First-principles data

HISS predicts that Ag3AsSe4 (space group P-43m) (-0.8% biaxial strain in the (111) plane) has an atomic volume of 26.2 Å^3/atom. DFT-HSE06 gives NaLaIn2I6 (space group R3) (under uniaxial strain of -3% in the [0001] direction) (remark: doubtful: two programs disagree under PBEsol) a me* of 1.55 m₀. DFT-PBEsol gives ilmenite-type zinc metasilicate (space group R-3) a static dielectric constant κ of 13.2. DFT-r2SCAN predicts that Zr3NO (space group R-3) has a formation energy from the elements of -1.96 eV per atom.